DFT results

Q: What does r²SCAN give for As4CoLa2Pt3 [P-4m2]?
A: The μ0M is 0.091 T and the degree of spin polarisation at the Fermi energy is 22 %.

Q: What does r²SCAN give for V2MnIr3 [Cmmm]?
A: The μ0M is 0.18 T and the degree of spin polarisation at the Fermi energy is -25 %.